Calculated properties

Li3Zn2SbO6 in C2/m, Li vacancy, site 2a at 0 0 0, in the growth that favours it most by r2SCAN with HSE06 band edges (remark: further charges may be stable) → E_form at the VBM (q = +1) 2.77 eV, E_form at the VBM (q = 0) 1.88 eV, E_form at the VBM (q = -1) 2.92 eV
CsSnSe3 (cesium tin selenide) in No. 2, sulfur at the selenium position, 2i, frac. coords. 0.23 0.7 0.21, growth conditions minimizing the defect's E_form by r2SCAN+rVV10 with HSE06 band edges → E_form at the VBM (q = 0) 0.05 eV